{"formula": "C₁₉H₁₄O₄", "sg": "P1̄, triclinic", "xc": "r²SCAN+rVV10", "d_NN(C–H) [Å]": 1.08, "d_NN(C–O) [Å]": 1.22, "closest C–C contact distance [Å]": 1.38}
{"formula": "VSn₂La₁₂NaO₂₄", "sg": "P1, triclinic", "xc": "HSE06", "calculated E_g^SOC [eV]": 1.95}